First-principles data

According to r2SCAN meta-GGA, BaBiS2I [P212121] has a magnetic moment of 0.00 μB/formula unit.
According to DFT-LDA, titanium germanide (Ti₆Ge₅) [Ibam, No. 72] has a net moment per formula unit of 0.00 μB.
At the r2SCAN meta-GGA level, indium aluminum arsenide (InAl₂As₃) [Cmc2₁, No. 36] shows a magnetic moment of 0.00 μB/formula unit.
According to r2SCAN+rVV10, CdAsP [C2, No. 5] has a net magnetic moment of 0.00 μB/formula unit.
At the r2SCAN meta-GGA level, Si₂HCl [P3m1, No. 156] shows a net magnetic moment of 0.00 μB/formula unit.
According to PBEsol+U, Ba3NiS4 [R-3c] (remark: another spin order may be lower) has a total magnetic moment of 2.0 μB/formula unit.
At the r2SCAN meta-GGA level, lithium scandium selenide (LiScSe₂) [P3m1, No. 156] shows a total magnetic moment of 0.00 μB/formula unit.
According to DFT (PBE), Cr3C2 [Pnma] has a total spin moment of 0.00 μB/formula unit.
At the optPBE-vdW level, Co12NiPd3 [P-6m2] (remark: another spin order may be lower) shows a net magnetic moment of 20.83 μB/formula unit.
At the LAK level, ZnSi3P2 [C2] shows a magnetic moment of 0.00 μB per formula unit.
According to SCAN+rVV10, intermetallic V₅Ru₄Co [P4/mmm, No. 123] (remark: another spin order may be lower) has a magnetic moment of 5.32 μB per formula unit.
According to PBE+U, MnSbO₃ [C2/m, No. 12] (remark: another spin order may be lower) has a net magnetic moment of 4.0 μB/formula unit.
According to r2SCANh, barium magnesium gallium nitride (BaMg₂Ga₂N₄) [P4/m, No. 83] has a total spin moment per formula unit of 0.00 μB.
At the AM05 level, TaRuCoGa [P-43m] (remark: another spin order may be lower) shows a magnetic moment per formula unit of 0.50 μB.
According to DFT-LDA, lutetium iron oxide (LuFeO₃) [R-3c, No. 167] (remark: another spin order may be lower) has a magnetic moment of 3.06 μB per formula unit.
According to rev-vdW-DF2, BiTeCl [P6₃mc, No. 186] has a net moment per formula unit of 0.00 μB.